First-principles data

cubic RbReO3 (space group Pm-3m, #221); linear response in PBEsol; electron-phonon interaction constant λ 0.19
tetragonal Tc2Be (space group I4/mcm, #140); linear response in PBEsol; electron-phonon interaction constant λ 0.49
tetragonal Sr2Hg (space group P4/mmm, #123); linear response in PBEsol; electron-phonon interaction constant λ 0.22
tetragonal Ba2AgS2Br2 (space group I4/mmm, #139); linear response in PBEsol; electron-phonon interaction constant λ 0.21